Calculated properties

At the DFT (r2SCAN) level, BiMg4Al3Cr4S16 in P2/m shows a magnetic moment of 0.00 μB/formula unit.
At the hybrid DFT (HSE06) level, the calcium cobalt nickel phosphide Ca2CoNi3P4 in P-4m2 (remark: another spin order may be lower) shows a magnetic moment of 2.89 μB/formula unit.
At the r²SCAN+rVV10 level, SiClF3 in Cmc2_1 shows a magnetic moment of 0.00 μB/formula unit.
According to DFT (r2SCAN), CoFe2S4 in Imma has a magnetic moment of 0.43 μB/formula unit.
At the DFT (r2SCAN) level, the hafnium palladium germanide Hf25Pd3Ge12 in P-31m shows a magnetic moment of 0.00 μB/formula unit.
At the DFT (r2SCAN) level, the lutetium cobalt hydride LuCoH3 in Cmcm shows a magnetic moment of 0.00 μB/formula unit.
According to DFT-PBEsol, Sr15Cu8MgIr8O48 in P1 has a magnetic moment of 0.06 μB/formula unit.
At the DFT (r2SCAN) level, the Y-Fe compound YFe in I4_1/amd shows a magnetic moment of 0.00 μB/formula unit.
At the DFT (r2SCAN) level, CaGa2O4 in P21/c shows a magnetic moment of 0.00 μB/formula unit.
At the DFT (r2SCAN) level, Be9C3N2 in Immm shows a magnetic moment of 0.00 μB/formula unit.
According to WC, the Fe-Al compound FeAl in Pm-3m (remark: other calculations of this phase find no net moment) has a magnetic moment of 0.70 μB/formula unit.
According to hybrid DFT (HSE06), BiSnO2I in Cmcm has a magnetic moment of 0.00 μB/formula unit.
At the DFT (r2SCAN) level, Sr5GeP2 in C2/c shows a magnetic moment of 0.00 μB/formula unit.
At the DFT (r2SCAN) level, the potassium copper fluoride KCuF6 in R-3 shows a magnetic moment of 0.00 μB/formula unit.
According to DFT (r2SCAN), Li2GeTeO6 in P-31c has a magnetic moment of 0.00 μB/formula unit.
At the hybrid DFT (HSE06) level, FeSi-type RuSi shows a magnetic moment of 0.00 μB/formula unit.
At the DFT (r2SCAN) level, the Li-Cu-Be compound Li2CuBe in F-43m shows a magnetic moment of 0.00 μB/formula unit.
According to r²SCAN+rVV10, Ag8Hg3Ge4RuTe8S8 in C2 has a magnetic moment of 0.00 μB/formula unit.
At the r²SCAN+U level, the sodium lithium iron oxide NaLiFe2O4 in Imma (remark: the magnetic order is undecided) shows a magnetic moment of 10.0 μB/formula unit.
At the r²SCAN+rVV10 level, Lu2(SO4)3 in C2 shows a magnetic moment of 0.00 μB/formula unit.
According to DFT-PBEsol, Co2PdGeSi2 in P4/mmm (remark: another spin order may be lower) has a magnetic moment of 0.96 μB/formula unit.
According to r²SCAN+rVV10, the thallium uranium bromide TlUBr6 in Cc has a magnetic moment of 0.00 μB/formula unit.
According to r²SCAN0, CeMg16Si7O32 in P-43m has a magnetic moment of 0.00 μB/formula unit.
According to DFT (r2SCAN), Fe5Co4 in I4/mmm has a magnetic moment of 21.49 μB/formula unit.